Calculated properties

tetragonal magnesium germanium nitride (I-42d), holes | r2SCAN + spin-orbit coupling | Seebeck coefficient at 600 K and a carrier concentration of 1e+18 cm⁻³: 776 μV/K | Seebeck coefficient at 600 K and a carrier concentration of 1e+19 cm⁻³: 578 μV/K | Seebeck coefficient at 600 K and a carrier concentration of 1e+20 cm⁻³: 384 μV/K | Seebeck coefficient at 600 K and a carrier concentration of 1e+21 cm⁻³: 208 μV/K
triclinic SnTeS<sub>4</sub> (P-1), P-1 order with 58% unlike pairs | rev-vdW-DF2 | energy relative to the ordered C2/m structure: -4.799 meV per atom
tetragonal Mg<sub>4</sub>HgZn<sub>3</sub>Te<sub>8</sub> (P-4), wavelength: 355, thickness: 2000, diameter: 80, bias: 5, gap: HSE06, bands: semilocal | AMSET (on r2SCAN's bands) | μ<sub>e</sub> in the photodiode: 173.1 cm2/V·s | hole drift mobility in the photodiode: 28.9 cm2/V·s
tetragonal Sm<sub>2</sub>Ru<sub>5</sub>Ga<sub>9</sub> (I4/mmm), 99Ru Mössbauer spectrum | DFT (r2SCAN) | average Mössbauer isomer shift (IS) referenced to ruthenium metal: -0.56 mm/s